| Crystal | Space group | Theory | Result |
|---|---|---|---|
| La2C3 | I-43d | DFT-r2SCAN | volume of the conventional unit cell (Z = 8) 689.6 Å³ |
| monoclinic V4Ir intermetallic | #12 | r2SCAN+rVV10 | volume of the unit cell (Z = 2) 132.0 Å³ |
| trigonal Ni3PdPt4Bi8 intermetallic | #164 | DFT-PBEsol | unit-cell volume (16 atoms) 338.9 Å³; volume per atom 21.18 Å³ |
| NaLi2BiBr6 | R-3 | PBEsol+D3(BJ) | unit cell volume (hexagonal axes) 799.4 Å³; number of atoms in the cell 30; volume per atom 26.65 Å³ |